C$_{15}$H$_{12}$CoN$_{6}$O$_{3}$ (space group P-1, No. 2) by r²SCAN+rVV10 → magnetic polarization J 0.087 T